DFT results

We ran PET-OMAD-S (machine-learned potential) on MgSr (Pm-3m) (remark: without LO-TO splitting) and found that its highest-frequency Γ mode without LO–TO splitting is 169 1/cm. We ran r²SCAN+rVV10 on Na3AuSe2 (R-3c) (remark: without LO-TO splitting) and found that its highest-frequency Γ mode without LO–TO splitting is 249 1/cm. When Sn2ZnPt (P-3m1) is calculated with PBE (remark: without LO-TO splitting), the highest-frequency Γ mode without LO–TO splitting is 204 1/cm. When Mg (P63/mmc) is measured, the highest zone-centre phonon is 241 cm⁻¹ (hcp, 290 K, Γ3+ mode, from force-constant fit to measured phonon data). We ran CHGNet 0.3.0 (machine-learned potential) on hcp Mg (P6_3/mmc) (remark: without LO-TO splitting) and found that its highest-frequency Γ mode without LO–TO splitting is 166 1/cm. We ran PBEsol+D3 on Na3As-type Li3P ((0001)-plane biaxial strain: +2%, cell clamped out of plane) (remark: without LO-TO splitting) and found that its highest-frequency Γ mode without LO–TO splitting is 506 1/cm. When ruarsite (RuAsS) is calculated with PET-OMAD-S (machine-learned potential) (remark: without LO-TO splitting), the highest-frequency Γ mode without LO–TO splitting is 449 1/cm. When ordered Ga0.5Al0.5P (P3m1) (under an applied pressure of 4 GPa) is calculated with PBEsol (remark: without LO-TO splitting), the highest-frequency Γ mode without LO–TO splitting is 460 1/cm. We ran PBEsol on rorisite (CaFCl) (under an applied pressure of 6 GPa) (remark: without LO-TO splitting) and found that its highest-frequency Γ mode without LO–TO splitting is 370 1/cm. We ran r2SCAN on Al2S3 (R-3c) (remark: without LO-TO splitting) and found that its highest-frequency Γ mode without LO–TO splitting is 411 1/cm. We ran PBEsol on ordered TlCl0.5Br0.5 (R-3m) (remark: without LO-TO splitting) and found that its highest-frequency Γ mode without LO–TO splitting is 128 1/cm. When AlCsO2 (Fd-3m) is calculated with r2SCAN (remark: without LO-TO splitting), the highest-frequency Γ mode without LO–TO splitting is 902 1/cm. When α-AlLiO2 (R-3m) (under an applied pressure of 4.5 GPa) is calculated with PBEsol (remark: without LO-TO splitting), the highest-frequency Γ mode without LO–TO splitting is 728 1/cm.